Crystal	Space group	Case	Functional	Result
CaB3O5(OH)	Pna21	-	r²SCAN	electron Frohlich coupling 2.66; electron polaron binding 213 meV; electron polaron mass 1.1 m_e; hole Frohlich coupling 10.4; mean longitudinal polar phonon 77 meV
Sc₂SbSe	Pmma, no. 51	-	r²SCAN	elastic constant (C11) 146 GPa; elastic constant (C12) 55.7 GPa; elastic constant (C13) 53.0 GPa; elastic constant (C22) 117 GPa; elastic constant (C23) 44.1 GPa; elastic constant (C33) 119 GPa
La₃PI₃	I4₁32, no. 214	-	r²SCAN+rVV10	reflectance (450 nm) 17 %; reflectance (550 nm) 14 %; reflectance (633 nm) 16 %; reflectance (650 nm) 18 %
La₄Si₂O₇Se₃	I4₁/amd, no. 141	substitutional vanadium on the La site, site multiplicity 16, Wyckoff letter h, frac. coords 0 0.01 0.33	r²SCAN with HSE06 band edges	transition level above valence band (+1/0) 0.24 eV; transition level below conduction band (+1/0) 3.09 eV; transition level above valence band (0/-1) 1.05 eV; transition level below conduction band (0/-1) 2.28 eV; transition level above valence band (-1/-2) 3.08 eV; transition level below conduction band (-1/-2) 0.25 eV
chalcopyrite NaPN₂	-	-	r²SCAN	calculated least direct gap 5.45 eV
Fe₄Pt₅Ga	P4/mmm, no. 123	-	r²SCAN	states at the Fermi level per eV per atom of its element (Fe 3d) 0.78; states at the Fermi level per eV per atom of its element (Pt 5d) 0.19; states at the Fermi level per eV per atom of its element (Ga 4s) 0.022; states at the Fermi level per eV per atom of its element (Ga 4p) 0.15
Ca4IrGa	C2/c	-	r²SCAN	nearest neighbours (Ca–Ir) 2.92 Å; nearest neighbours (Ca–Ga) 3.19 Å
NaTlZrF₆	P3̄1c, no. 163	-	r²SCAN	energy above hull 42 meV/atom; cohesive energy 4.93 eV/atom; density 4.24 g/cm³; formation energy with spin-orbit coupling -3.337 eV/atom